DFT results

W4Sb2Se8S3 in #146
functional: optB86b-vdW
V/N: 24.6 Å^3/atom

Zr6AlN in #148
functional: r2SCAN
interband part of Im ε(ω) at a photon energy of 3 eV: 16
interband part of Im ε(ω) at a photon energy of 5 eV: 7.7

Hf2CrN in #166
functional: HSE03
lowest zone-center optical phonon frequency (negative if imaginary): 96.29 cm-1

C12H14N2O10U in P-1
functional: r²SCAN+rVV10
elastic stiffness constant C45: 0.0 GPa
elastic stiffness constant C46: 2.0 GPa
elastic stiffness constant C56: -2.6 GPa

Y2ZrPd3Al3 in #38
functional: anisotropic Eliashberg theory in r²SCAN
anisotropic Eliashberg Tc with the r2SCAN functional (incl. SOC correction, if any): 2.1 K

Nd2AlVO6 in #14
functional: r²SCAN+U
remark: 4f levels left out
hull distance: 11 meV/atom
theoretical density: 6.79 g/cm³
total magnetic moment μ_tot excluding 4f electrons: 0.00 μB per formula unit

(11-23) Li7NbO6 surface in #146, top layer Li, then 2 Li, from the bulk band edges
functional: r2SCAN
CBM depth below vacuum: 0.78 eV

CsNa2Li4B7O14 in #2
functional: r2SCAN
elastic stiffness constant C44: 40.2 GPa
elastic stiffness constant C55: 39.1 GPa
elastic stiffness constant C66: 15.2 GPa
elastic stiffness constant C14: -0.2 GPa
elastic stiffness constant C15: 6.9 GPa
elastic stiffness constant C16: -0.4 GPa

Sc4As3S in #65
functional: r²SCAN+rVV10
formation energy: -1.77 eV atom⁻¹

RhGaS in #31, -2% [010] uniaxial strain
functional: PBEsol
remark: without LO-TO splitting
ω_max(Γ): 414 cm-1

Zr2TaCN in #5
functional: LDA
electronic DOS in a window of about ±0.2 eV centered on the Fermi energy: 0.338 states/eV per atom

Li3AgS2 in #72
functional: r²SCAN + SOC
valence-band spin splitting: 0.00 meV
linear spin-splitting coefficient for holes: 0.00 eV Å
conduction-electron spin splitting: 0.00 meV
spin-splitting parameter α of the conduction band: 0.00 eV Å

Ga3AlSbAs3 in Pm
functional: HISS
V/N: 23.9 Å^3/atom

BaSrCrNbO6 in F-43m, spins ferromagnetic
functional: PBEsol
magnetic moment: 0.30 μ_B/atom

w-AlN, Mo atom occupying an Al lattice site
functional: HSE06
ZPL for capture of a valence-band hole (initial charge state 0): 3.75 eV
lattice relaxation energy for hole capture by the 0 charge state: 0.73 eV
mean phonon energy of the q → q + 1 hole-capture transition with q = 0: 79 meV
lower bound on the HR factor for hole capture at charge 0: 9.2
classical NMP hole-capture barrier (initial charge state 0): 3.15 eV
luminescence peak if a centre of charge 0 captures a hole radiatively: 3.02 eV

(100) LaFe2AsN surface in #63, top layer LaFe2AsN, then LaFe2AsN
functional: r2SCAN
mean tensile surface stress (τ_11 + τ_22)/2: 0.3 N/m

C17H15BrO2 in P21
functional: r²SCAN + SOC
r2SCAN-calculated gap including spin-orbit effects: 2.09 eV

Ag5Al2 in #12
functional: r2SCAN
modulus of rigidity (G): 27.8 GPa
elastic modulus: 76.9 GPa
Poisson ratio (ν): 0.38
theoretical density: 8.48 g/cm³
modulus of hydrostatic compression: 108 GPa
Ranganathan–Ostoja-Starzewski anisotropy index: 4.5

BeZn2SeTe2 in #44
functional: PBEsol
formation energy: -0.45 eV atom⁻¹

Y6Zn5Sn in #65
functional: r2SCAN
5p orbital population per Sn atom (occupied states): 3.3
E_F-referenced center of mass of the occupied Sn 5p partial DOS: -2.33 eV

CoTcO4Cl in #2
functional: r²SCAN+U+rVV10 shifted to the HSE06 gap
long-wavelength limit of the optical refractive index n_∞: 2.20
ion-clamped dielectric constant: 4.84
n at 589 nm: 2.34
birefringence Δn at long wavelengths: 0.059
optical anisotropy Δn (589 nm): 0.087
photon energy at which the direct absorption coefficient reaches 1 μm⁻¹: 2.66 eV

Cd2ZnSe2S in #36, Fe atom occupying a Zn lattice site
functional: HSE06
E(+/0) - E_VBM: 0.51 eV
E_CBM - E(+/0): 1.51 eV

Tb3FeGaS7 in #173
functional: r2SCAN
remark: 4f levels left out
hull distance: 12 meV/atom
theoretical density: 5.55 g/cm³
total magnetic moment μ_tot excluding 4f electrons: 0.00 μB per formula unit

Sc7Pt2Te2 in #44
functional: r2SCAN
formation energy: -1.07 eV atom⁻¹